* TiFeCoSn (space group #216): r2SCAN energy above hull 57 meV/atom, cohesive energy 4.57 eV/atom, states at Fermi level 0.32 per eV per atom, unenhanced Sommerfeld coefficient 3.00 mJ/(mol K²), density 8.32 g/cm³, formation energy with spin-orbit coupling -0.239 eV/atom
* ordered MgSe0.2S0.8 (space group #160): r²SCAN, harmonic ratio of the lowest phonon gap's upper edge to its lower (1 if there is no gap) by r2SCAN 1.04, zero-point energy by r2SCAN 44.1 meV per atom, vibrational entropy at 298 K by r2SCAN 53.2 J/(mol K)
* RuPtO4 (space group P21/c), (010) surface, 6.7 Å film: PBEsol+DMFT electronic heat capacity coefficient γ 21.594 mJ/(mol K²)
* Au3TaTe4 (space group #215): r²SCAN+rVV10 isochoric heat capacity (50 K) 103.2 J/(mol K), isochoric heat capacity (100 K) 160.0 J/(mol K), isochoric heat capacity (200 K) 188.0 J/(mol K), isochoric heat capacity (298 K) 194.4 J/(mol K), isochoric heat capacity (600 K) 198.4 J/(mol K), isochoric heat capacity (1000 K) 199.2 J/(mol K)
* Sc2Nb3Ge4 (space group P21/c): r2SCAN energy above hull 8 meV/atom, cohesive energy 5.54 eV/atom, states at Fermi level 0.43 per eV per atom, unenhanced Sommerfeld coefficient 9.18 mJ/(mol K²), density 6.90 g/cm³
* μ-Mo6Co7, under 3 GPa: PBEsol+DMFT electronic heat capacity coefficient γ 54.90 mJ/(mol K²)
* RhPdO2 delafossite: PBEsol+DMFT electronic heat capacity coefficient γ 1.824 mJ/(mol K²)
* Ti3Pt5Ag4 (space group #8): PBEsol+DMFT electronic heat capacity coefficient γ 21.56 mJ/(mol K²)